| Compound | Symmetry | Functional | Result |
|---|---|---|---|
| rhombohedral UOSeBr | R3m | r2SCAN+rVV10 | electron density of states mass 5.2 m_e; effective density of conduction states at 300 K 3e+20 per cm³; distance to the next conduction band of its spin 0.06 eV; distance to the conduction bottom of the other spin 0.55 eV; hole mass 8.0 m_e; hole density of states mass 5.3 m_e |
| triclinic VTi₁₅O₂₄ | P1 | r2SCAN+U | electron density of states mass 9.3 m_e; effective density of conduction states at 300 K 7.1e+20 per cm³; distance to the next conduction band of its spin 0.01 eV; hole mass 29 m_e; hole density of states mass 9.9 m_e; effective density of valence states at 300 K 7.9e+20 per cm³ |
| triclinic C₈H₅BrN₂S | P-1 | r2SCAN+rVV10 | electron density of states mass 5.4 m_e; effective density of conduction states at 300 K 3.1e+20 per cm³; distance to the next conduction band 0.01 eV; hole mass 3.1 m_e; hole density of states mass 4.3 m_e; effective density of valence states at 300 K 2.3e+20 per cm³ |
| monoclinic In₂PdLi₃O₆ | C2/m | r2SCAN meta-GGA | electron density of states mass 3.0 m_e; effective density of conduction states at 300 K 1.3e+20 per cm³; distance to the next conduction band of its spin 0.42 eV; hole mass 5.9 m_e; hole density of states mass 5.5 m_e; effective density of valence states at 300 K 3.2e+20 per cm³ |
| monoclinic iron(II) hydroxychloride | C2/m | r2SCAN+U | electron density of states mass 0.39 m_e; effective density of conduction states at 300 K 6.1e+18 per cm³; distance to the next conduction band of its spin 0.33 eV; distance to the conduction bottom of the other spin 0.01 eV; hole mass 18 m_e; hole density of states mass 12 m_e |
| triclinic C₁₈H₂₁O₆P | P1 | r2SCAN+rVV10 | electron density of states mass 11 m_e; effective density of conduction states at 300 K 9.5e+20 per cm³; distance to the next conduction band 0.07 eV; hole mass 41 m_e; hole density of states mass 20 m_e; effective density of valence states at 300 K 2.2e+21 per cm³ |
| Na2HgPdF8 | P2/m | r2SCAN meta-GGA | electron density of states mass 12 m_e; effective density of conduction states at 300 K 1.1e+21 per cm³; distance to the next conduction band 0.00 eV; hole mass 2.4 m_e; hole density of states mass 4.0 m_e; effective density of valence states at 300 K 2e+20 per cm³ |
| Rb2MgCdBi2 | P-4m2 | r2SCAN+rVV10 | electron density of states mass 0.074 m_e; effective density of conduction states at 300 K 5e+17 per cm³; distance to the next conduction band 0.55 eV; hole mass 0.41 m_e; hole density of states mass 1.7 m_e; effective density of valence states at 300 K 5.4e+19 per cm³ |
| BaFe2Cl8 | C2/c | r2SCAN+U+rVV10 | electron density of states mass 22 m_e; effective density of conduction states at 300 K 2.6e+21 per cm³; distance to the next conduction band of its spin 0.00 eV; hole mass 5.5 m_e; hole mass within layers 7.0 m_e; hole density of states mass 9.3 m_e |
| orthorhombic RuCaNa₂O₄ | Imma | r2SCAN meta-GGA | electron density of states mass 4.4 m_e; effective density of conduction states at 300 K 2.3e+20 per cm³; distance to the next conduction band of its spin 0.03 eV; hole mass 2.2 m_e; hole density of states mass 6.1 m_e; effective density of valence states at 300 K 3.8e+20 per cm³ |
| elpasolite EuNaCs₂F₆ | - | r2SCAN meta-GGA | electron density of states mass 14 m_e; effective density of conduction states at 300 K 1.3e+21 per cm³; distance to the conduction bottom of the other spin 3.74 eV; hole density of states mass 35 m_e; effective density of valence states at 300 K 5.1e+21 per cm³; distance to the next valence band of its spin 0.00 eV |
| monoclinic La₂Br₅ | P2₁/m | r2SCAN+rVV10 | electron density of states mass 3.5 m_e; effective density of conduction states at 300 K 1.6e+20 per cm³; distance to the next conduction band of its spin 0.01 eV; hole mass 13 m_e; hole density of states mass 10 m_e; effective density of valence states at 300 K 8e+20 per cm³ |